Simulation summary

1. Na-Ti-Ir compound NaTiIr2 in Fm-3m, element: Ir: r²SCAN, with a core hole mean Ir 4f7/2 BE (with core hole) 59.57 eV, maximum Ir 4f7/2 BE difference between sites 0.00 eV